Calculated properties

Crystal  Space group  Theory  Result
Ge3P4  Fd-3m, No. 227  PET-OMAD-S (machine-learned potential)  cell volume (56 atoms) 1064 Å³; volume per atom 18.99 Å³
BaGeSnZn2  Imm2, No. 44  DFT-PBEsol  conventional cell volume (Z = 2) 230.0 Å³